non-crystalline Si₃₆.₁Ba₄O₂₆.₉N₃₂.₉; r²SCAN+rVV10 (remark: a learned potential made the glass); mean Born effective charge (BEC) on barium atoms: 2.70 e; mean Born effective charge (BEC) on nitrogen atoms: -2.25 e; mean Born effective charge (BEC) on oxygen atoms: -1.91 e; mean Born effective charge (BEC) on silicon atoms: 3.18 e
orthorhombic AlGaN₂(010) [wurtzite (10-10)] covered by δ-NbN(100); r²SCAN+rVV10 (remark: this method failed a lab check: work of separation); work of separation: 1.93 J/m2
MgZn₂(AsO₄)₂ (P2₁/c), free carriers (electrons); r²SCAN + spin-orbit coupling; 600 K Seebeck coefficient when doped to 1e+18 carriers per cubic centimeter: -463 μV/K; 600 K Seebeck coefficient when doped to 1e+19 carriers per cubic centimeter: -268 μV/K; 600 K Seebeck coefficient when doped to 1e+20 carriers per cubic centimeter: -103 μV/K
Sc₄Co₂NiGa (R3̄m); r2SCAN; relative change in magnetic moment per unit volumetric strain, (dM/M)/(dV/V): 1.23; bulk modulus (K): 98.4 GPa
CaFe4O6 (Cmcm); r²SCAN+U (remark: without LO-TO splitting); top zone-centre optical mode: 677 cm^-1
Rb₂Cu₂TiS₄ (P4₂/mcm); r²SCAN + spin-orbit coupling; hole-band spin splitting: 0.00 meV; valence-band linear Rashba/Dresselhaus spin-splitting coefficient: 0.00 eV Å; spin-splitting energy ΔE (CB): 0.00 meV; conduction-band spin-splitting coefficient α: 0.00 eV Å
PtGe₂/AlN(0001̄) interface; r²SCAN with HSE06 band edges (remark: this method failed its lab check); Schottky barrier to the conduction band: 3.29 eV; Schottky barrier to the valence band: 2.32 eV
CaYRh₂ (P4/mmm); r2SCAN; DOS at EF: 0.35 per eV per atom